The (001) facet of Cr2 O11 Te4 in P21/c, No. 14 (terminated by O over O and Te) was studied in r²SCAN+U, where its surface energy σ equals 0.89 J m⁻².
intermetallic Cu6AlSn in P-6m2, No. 187 was studied in GGA-PBEsol, where its bulk modulus equals 142 GPa.
Within r²SCAN, uklonskovite (NaMg(SO4)F·2H2O) is found to have a largest ωLO among the polar modes of 3639 1/cm.
Within r²SCAN+rVV10, the indium aluminum telluride In3AlTe4 in Pmn21, No. 31 is found to have a mean Bader charge on indium atoms of 0.61 e, a mean Bader charge on aluminum atoms of 1.93 e and a mean Bader charge on tellurium atoms of -0.94 e.
Within r²SCAN, intermetallic Ba3Rh3Sn in Cmcm, No. 63 is found to have an E_f of -0.41 eV atom⁻¹.
Cu1 O14 P4 V2 in P21/c, No. 14 was studied in r²SCAN+U, where its electron density-of-states effective mass equals 11 m₀, its effective density of states in the conduction band at 300 K equals 9.5e+20 per cm³, its separation between the lowest conduction band and the next one of the same spin equals 0.00 eV, its E_CBM(opposite spin) − E_CBM equals 2.12 eV, its effective mass (holes) equals 5.6 m₀ and its hole density-of-states effective mass equals 3.5 m₀.
Li2MnSnS4 in Pna21 was studied in r²SCAN, where its Weiss constant θ equals -35 K.
Within r²SCAN+rVV10, a-Si-B-O (cation ratio Si:B = 92:8) (remark: a learned potential made the glass; the cells have voids) is found to have a harmonic vibrational heat capacity per unit mass at 100 K of 0.262 J/g·K, a harmonic vibrational heat capacity per unit mass at 150 K of 0.412 J/g·K, a harmonic vibrational heat capacity per unit mass at 200 K of 0.539 J/g·K, a harmonic vibrational heat capacity per unit mass at 250 K of 0.647 J/g·K, a harmonic vibrational heat capacity per unit mass at 300 K of 0.739 J/g·K and a harmonic vibrational heat capacity per unit mass at 400 K of 0.883 J/g·K.
Within r²SCAN, the indium cadmium gallium fluoride InCdGaF6 in P312, No. 149 (+2.4% biaxial strain in the (0001) plane) is found to have a lattice strain perpendicular to the (0001) planes of -4.306 %.
intermetallic NdCdGa in P-62m, No. 189 was studied in r²SCAN, where its occupation n_4p per Ga atom equals 2.8 and its band center ε_4p − EF of occupied Ga states equals -1.93 eV.
Within r²SCAN+rVV10, Cl8 H2 Na1 Re1 in P-1, No. 2 is found to have a principal EFG component Vzz at the Na site of -0.43 ×10²¹ V/m², an electric field gradient asymmetry η at the sodium nucleus of 0.43, an abs(CQ) for Na of 1.09 MHz, a Na NQR frequency ν_NQR (highest line) of 0.559 MHz, a principal EFG component Vzz at the Re site of -19.1 ×10²¹ V/m² and an electric field gradient asymmetry η at the rhenium nucleus of 0.28.
Within r²SCAN, the rubidium potassium ruthenium oxide RbKRuO4 in P21/m, No. 11 is found to have a principal EFG component Vzz at the Rb site of -1.68 ×10²¹ V/m², an electric field gradient asymmetry η at the rubidium nucleus of 0.46, an abs(CQ) for Rb of 5.41 MHz, a Rb NQR frequency ν_NQR (highest line) of 2.80 MHz, a principal EFG component Vzz at the K site of -1.66 ×10²¹ V/m² and an electric field gradient asymmetry η at the potassium nucleus of 0.09.
Mg3MnS4 in P2/c was studied in r²SCAN (remark: without LO-TO splitting), where its highest Γ-point phonon frequency equals 335 1/cm.
Within r²SCAN+rVV10 with HSE06 band edges, a B2 YAg(111) contact on hexagonal perovskite Ba5Nb4O15(0001) (remark: this method failed a lab check: a barrier's change between two metals on one substrate) is found to have an n-type barrier height of 0.50 eV and a p-type barrier height of 3.60 eV.
Within r²SCAN+rVV10, C12H18N2O2 in C2/c is found to have an electron density-of-states effective mass of 10 m₀, an effective density of states in the conduction band at 300 K of 8.5e+20 per cm³, a CB1–CB2 separation of 0.00 eV, an effective mass (holes) of 9.2 m₀, a hole density-of-states effective mass of 13 m₀ and a NV (300 K) of 1.2e+21 per cm³.
Within r²SCAN, the (101) facet of lanthanum iron rhodium germanide LaFeRhGe2 in I-4m2, No. 119 (terminated by Fe over Ge and, on the other side, terminated by La over Rh) is found to have an averaged surface energy E_surf of 1.41 J m⁻² and an average of the principal surface stresses (mean of both faces, tension positive) of 0.5 N/m.
Within r²SCAN+rVV10, a-GeSiTe2 (remark: a learned potential made the glass) is found to have a harmonic vibrational heat capacity per unit mass at 500 K of 0.273 J/g·K and a harmonic vibrational heat capacity per unit mass at 600 K of 0.275 J/g·K.
Within r²SCAN, ZrTiNi in Pnma is found to have a real dielectric function ε1(633 nm) of 3.3 and an ε2 at 633 nm of 22.
uranyl metaborate in C2/c, No. 15 was studied in HSE, where its calculated direct gap Eg^dir equals 4.77 eV, its calculated Eg^SOC equals 4.41 eV and its calculated direct gap Eg,dir with spin-orbit coupling included equals 4.42 eV.
Within r²SCAN, YScRu in I4mm is found to have a spectral extent of optical hyperbolicity of 0.15 eV and an average imaginary part of the interband relative permittivity (800–2500 nm) of 28.
Within Boltzmann equation in r²SCAN+U, As2 Cu1 O8 Zn2 in P-1, No. 2 is found to have a coherence fraction κC/κL at 300 K (r2SCAN+U, BTE) of 5.00 % and a r2SCAN+U BTE mode-averaged phonon linewidth normalized by frequency at 300 K of 2.00 %.
Within r²SCAN+rVV10, Br2 C12 F8 N2 in P21/c, No. 14 is found to have a mean Bader charge on carbon atoms of 0.52 e, a mean Bader charge on nitrogen atoms of -0.48 e, a mean Bader charge on bromine atoms of 0.07 e and a mean Bader charge on fluorine atoms of -0.67 e.
Within r²SCAN, the nickel indium selenide Ni2InSe3 in P-3m1, No. 164 is found to have a density of states at the Fermi level of 0.31 per eV per atom.
the ytterbium beryllium silicide YbBe2Si2 in P4/nmm, No. 129 was studied in r²SCAN, where its free-carrier plasma energy without interband screening equals 3.57 eV, its minimum unscreened plasma energy over polarizations equals 2.25 eV, its lowest bulk plasmon energy equals 16.58 eV, its percentage of solar radiation absorbed by an opaque slab equals 45 %, its visible light transmission (VLT) through a 10 nm film equals 26 % and its spectral extent of optical hyperbolicity equals 0.00 eV.
Within r²SCAN+rVV10, the (101) facet of intermetallic Sc2AuZn in P4/mmm, No. 123 is found to have a work function Φ of 3.51 eV.
Within r²SCAN+rVV10 with HSE06 band edges, the cubic ZnSe(110)/tetragonal CuGaS2(101) heterojunction is found to have a hole barrier from ZnSe into CuGaS2 of -0.30 eV and an electron barrier from CuGaS2 into ZnSe of -0.14 eV.
MgTaRu2 in Fm-3m was studied in r²SCAN, where its D(EF) with spin-orbit interaction equals 0.71 per eV per atom and its E_coh (SOC) equals 5.75 eV atom⁻¹.
Within r²SCAN, the strontium gold zinc silicide SrAu2ZnSi in I-4m2, No. 119 is found to have a density of states at the Fermi level of 0.33 per eV per atom.
Within r²SCAN+rVV10, La2 Si1 Te1 in R-3m, No. 166 is found to have a principal EFG component Vzz at the Te site of -1.11 ×10²¹ V/m² and an electric field gradient asymmetry η at the tellurium nucleus of 0.00.
Co incorporated on the Ni sublattice (CoNi) (next to 3 Ge and 3 Si) in Ge5 Ni4 Pt4 Si3 in Cm, No. 8 (1 in 8) was studied in AM05, where its density of electronic states g(E) within roughly 0.4 eV on either side of the Fermi level equals 0.329 states/eV per atom.
Within r²SCAN+rVV10 with HSE06 band edges, the Ta(110)–Ca-terminated orthorhombic perovskite-structured CaTiO3(010) interface is found to have an n-type barrier height of 0.18 eV.
Within r²SCAN, Ca4 Ge1 P4 in P42/nmc, No. 137 is found to have an occupation n_4s per Ge atom of 1.2, an occupied Ge 4s band centre relative to the VBM of -10.19 eV, an occupation n_4p per Ge atom of 2.6, an occupation n_3p per P atom of 4.6 and an occupied P 3p band centre relative to the VBM of -1.75 eV.